Computed values

La2Mg2Sb3 in C2/m
functional: r2SCAN+rVV10
hull distance: 50 meV per atom
E<sub>coh</sub> per atom: 3.92 eV atom⁻¹
density of states at the Fermi level: 0.59 per eV per atom
band value of the electronic specific heat coefficient: 9.66 mJ/(mol K²)
ρ<sub>calc</sub>: 5.54 g/cm^3
formation enthalpy with spin-orbit coupling: -0.996 eV atom⁻¹